DFT results

At the PBEsol+DMFT level, tetragonal RhPt₂Pd (P4/mmm) shows a coefficient of the T-linear term in the electronic heat capacity of 20.572 mJ/(mol K²).